DFT results

tetragonal CdZnPb$_{2}$Sb$_{4}$ (space group I-4) | r2SCAN | unit cell volume (16 atoms): 556.5 Å³
monoclinic CsMoP$_{2}$S$_{7}$ (space group C2) | r2SCAN | unit cell volume: 591.1 Å³ | number of atoms in the cell: 22
2H-aluminium phosphide | PBE | unit cell volume (4 atoms): 83.54 Å³ | volume per atom: 20.88 Å³
SmBiW2O9 (space group Pnma) | LDA | unit cell volume (52 atoms): 706.2 Å³
MgIr3In2 (space group P4/mmm) | r2SCAN | unit cell volume (Z = 1): 96.30 Å³
cubic FeCo$_{3}$ (space group Fm-3m) | r2SCAN | unit cell volume (16 atoms): 178.9 Å³ | volume per atom: 11.18 Å³
CsZn4N2As (space group P4/mmm) | WC | unit cell volume (8 atoms): 136.5 Å³
hexagonal Mo$_{2}$Ir$_{3}$Co$_{3}$ (space group P-6m2) | PBEsol | unit cell volume (Z = 1): 103.1 Å³ | volume per atom: 12.89 Å³
trigonal In$_{2}$GaSbAs$_{2}$ (space group P3m1) | PBE | unit cell volume: 177.6 Å³ | number of atoms in the cell: 6 | volume per atom: 29.61 Å³
monoclinic HfTa$_{4}$Fe (space group C2/m) | r2SCAN | unit cell volume (12 atoms): 209.9 Å³
monoclinic Hg$_{5}$ZnSe$_{3}$Te$_{3}$ (space group Cm) | r2SCAN | unit cell volume: 752.8 Å³ | number of formula units Z: 2
orthorhombic Ni$_{3}$Sn$_{2}$ (space group Pnma) | HSE06 | unit cell volume (20 atoms): 298.4 Å³
monoclinic strontium hypophosphite (Sr(H$_{2}$PO$_{2}$)$_{2}$) (space group C2/c) | r²SCAN+rVV10 | unit cell volume (Z = 4): 528.9 Å³
monoclinic WMoO$_{6}$ (space group Pc) | r2SCAN | unit cell volume: 213.9 Å³ | number of formula units Z: 2
Al2Ga2P3As (space group P3m1) | PET-OMat-S (machine-learned potential) | unit cell volume (8 atoms): 172.4 Å³
tetragonal Pt$_{2}$AuCu (space group P4/mmm) | PBEsol | unit cell volume: 58.40 Å³ | number of formula units Z: 1 | volume per atom: 14.60 Å³
triclinic Re$_{2}$Se$_{3}$S (space group P-1) | r²SCAN+rVV10 | unit cell volume: 244.4 Å³ | number of atoms in the cell: 12
cubic K$_{3}$BiTe$_{3}$ (space group P2$_{1}$3) | r²SCAN+rVV10 | unit cell volume: 1085 Å³ | number of formula units Z: 4 | volume per atom: 38.74 Å³
rhombohedral NiGeO$_{3}$ (space group R-3) | SevenNet-0 (machine-learned potential) | unit cell volume (hexagonal axes): 299.2 Å³ | number of atoms in the cell: 30
rhombohedral gallia (Ga$_{2}$O$_{3}$) (space group R-3) | SevenNet-0 (machine-learned potential) | unit cell volume (hexagonal axes): 316.3 Å³ | number of formula units Z: 6
Cs3Fe2Cl9 (space group P-3m1) | r²SCAN+U | unit cell volume: 401.5 Å³ | number of formula units Z: 1
CsLaCd2Te4 (space group P3m1) | r2SCAN | unit cell volume (8 atoms): 316.0 Å³
tetragonal Sc$_{3}$B$_{2}$N$_{5}$ (space group I-4m2) | PET-MAD-S 1.6 (machine-learned potential) | unit cell volume: 209.8 Å³ | number of atoms in the cell: 20
scheelite hafnium germanate | SevenNet-l3i5 (machine-learned potential) | unit cell volume: 253.7 Å³ | number of atoms in the cell: 24